According to EAM (force field), Zr$_2$Pd$_2$Au [Cmcm, No. 63] has a unit-cell volume of 384.7 Å³ and a number of formula units Z of 4.
According to DFT-PBEsol, BaN$_2$ [C2/c, No. 15] has a unit-cell volume (Z = 4) of 212.8 Å³.
According to rev-vdW-DF2, GaBr2I [C2/m] has a unit-cell volume (Z = 4) of 593.7 Å³.
At the DFT (LDA) level, TiNiCuSi$_2$ [I-4m2, No. 119] shows a unit-cell volume (10 atoms) of 125.6 Å³.
According to DFT-r2SCAN, La$_6$ZnSi$_2$ [P-62m, No. 189] has a unit-cell volume of 261.8 Å³ and a number of atoms in the cell of 9.
According to DFT-PBEsol, LaLuS$_2$ [R-3m, No. 166] has a unit-cell volume (hexagonal axes, 12 atoms) of 257.1 Å³.
According to MACE-MPA-0 (machine-learned potential), monoclinic Sn₄SeSTe₂ [P2/m, No. 10] has a unit-cell volume of 235.8 Å³, a number of formula units Z of 1 and a volume per atom of 29.47 Å³.
According to DFT-r2SCAN, La$_4$Ti$_2$W$_7$O$_{27}$ [P-3, No. 147] has a unit-cell volume (Z = 2) of 1051 Å³.
According to DFT-PBEsol, TiCr$_5$Si$_2$ [P-4m2, No. 115] has a unit-cell volume (Z = 1) of 93.10 Å³.
At the r²SCAN-L level, B2 TiOs [Pm-3m, No. 221] shows a unit-cell volume of 29.50 Å³ and a number of formula units Z of 1.
According to DFT (LDA), C15 SrPd$_2$ has a unit-cell volume of 454.8 Å³ and a number of atoms in the cell of 24.
According to DFT-PBEsol, Pt$_4$NiCd [P4/mmm, No. 123] has a unit-cell volume of 88.74 Å³ and a number of formula units Z of 1.
At the DFT (LDA) level, Y$_2$GaSnGe [Cm, No. 8] shows a unit-cell volume (Z = 2) of 222.8 Å³.
According to DFT-r2SCAN, Al$_3$SbBr$_6$ [P2$_1$, No. 4] has a unit-cell volume (Z = 2) of 698.4 Å³.
At the r²SCAN+U level, V$_4$O$_4$(OH) [P1, No. 1] shows a unit-cell volume of 96.70 Å³ and a number of atoms in the cell of 10.
At the BEEF-vdW level, PtSn$_4$ [P3$_1$21, No. 152] shows a unit-cell volume (Z = 3) of 385.5 Å³.
At the PET-OMat-S (machine-learned potential) level, Co4MnVS8 [R3m] shows a unit-cell volume (hexagonal axes) of 629.0 Å³, a number of atoms in the cell of 42 and a volume per atom of 14.98 Å³.
According to DFT-PBEsol, wurtzite BeSe has a unit-cell volume (4 atoms) of 67.51 Å³.
At the DFT-r2SCAN level, KNb4O6 [P4/mmm] shows a unit-cell volume of 141.9 Å³ and a number of atoms in the cell of 11.
At the DFT-r2SCAN level, Ti$_3$Ir$_3$Al$_2$ [R3m, No. 160] shows a unit-cell volume (hexagonal axes, Z = 3) of 349.7 Å³ and a volume per atom of 14.57 Å³.
At the DFT-r2SCAN level, Cs$_2$Cu$_3$HfF$_{12}$ [R-3m, No. 166] shows a unit-cell volume (hexagonal axes, Z = 3) of 905.0 Å³.
According to DFT-r2SCAN, K4ZrTe4 [P21/c] has a unit-cell volume of 1587 Å³ and a number of atoms in the cell of 36.
At the BLYP level, GaB2NAs2 [P3m1] shows a unit-cell volume of 84.09 Å³ and a number of formula units Z of 1.
According to PBE+U, V$_2$CrO$_3$F$_6$ [Cc, No. 9] has a unit-cell volume (48 atoms) of 636.5 Å³.